r²SCAN gives Au5Zn3 [P4/mmm] a unit cell volume of 128.9 Å³, a number of atoms in the cell of 8 and a volume per atom of 16.11 Å³.
r²SCAN+rVV10 gives CaTlPbBi [Pmmm] a unit cell volume (4 atoms) of 117.2 Å³.
GAM predicts that Sr2Sb [I4/mmm] has a unit cell volume of 480.6 Å³ and a number of formula units Z of 4.
GGA-PBEsol predicts that BaCaSeS [P1] has a unit cell volume (12 atoms) of 340.3 Å³ and a volume per atom of 28.36 Å³.
rev-vdW-DF2 gives ZnCdSSe [Cm] a unit cell volume of 395.6 Å³ and a number of atoms in the cell of 16.
GGA-PBEsol predicts that TiPdNiAl [F-43m] has a unit cell volume (Z = 4) of 218.2 Å³.
r²SCAN predicts that Sc2Pd9Te [P4/mmm] has a unit cell volume (Z = 1) of 192.1 Å³ and a volume per atom of 16.01 Å³.
r²SCAN+D3(BJ) predicts that germanium dichloride (GeCl2) [Pnma] has a unit cell volume (12 atoms) of 354.2 Å³.
SevenNet-l3i5 (machine-learned potential) predicts that Cs2RuBr6 [Fm-3m] has a unit cell volume of 1332 Å³ and a number of formula units Z of 4.
GGA-PBE predicts that GaAlO3 [R32] has a unit cell volume (hexagonal axes) of 282.1 Å³ and a number of formula units Z of 6.
r²SCAN gives LuGaO3 [P6_3cm] a unit cell volume (Z = 6) of 354.0 Å³.
GGA-PBEsol predicts that LaBN2 [P-1] has a unit cell volume of 297.5 Å³ and a number of formula units Z of 6.
GGA-PBE gives TiNbAl6 [C2/m] a unit cell volume (Z = 2) of 255.0 Å³.
PET-MAD-S 1.6 (machine-learned potential) predicts that YAl2N3 [Cm] has a unit cell volume (24 atoms) of 298.0 Å³ and a volume per atom of 12.42 Å³.
GGA-PBEsol predicts that CaAuP [P6_3/mmc] has a unit cell volume of 121.6 Å³ and a number of formula units Z of 2.
r²SCAN predicts that Zr8NiRuGa2 [P422] has a unit cell volume (12 atoms) of 238.2 Å³.
MACE-MPA-0 (machine-learned potential) predicts that ordered WGe0.25Si1.75 [P4mm] has a unit cell volume (12 atoms) of 164.4 Å³ and a volume per atom of 13.70 Å³.
r²SCAN predicts that Zr3PtRhPdAlIn2 [Pm] has a unit cell volume (Z = 1) of 168.2 Å³ and a volume per atom of 18.69 Å³.
GGA-PBEsol gives D022 titanium trialuminide a unit cell volume of 124.6 Å³ and a number of formula units Z of 2.
LDA+U predicts that Cs2NpBr6 [Fm-3m] has a unit cell volume (Z = 4) of 1219 Å³.
OFR2 predicts that Co2Pt2CuAl [P4mm] has a unit cell volume of 75.91 Å³ and a number of atoms in the cell of 6.
GGA-PBEsol gives TiBi [Pm-3m] a unit cell volume (Z = 1) of 41.91 Å³.
r²SCAN gives Sc4Ga2Al5 [P2/m] a unit cell volume (Z = 1) of 204.1 Å³ and a volume per atom of 18.55 Å³.
GGA-PBEsol gives MoPt2Si3 [Pmc2_1] a unit cell volume (Z = 2) of 174.3 Å³.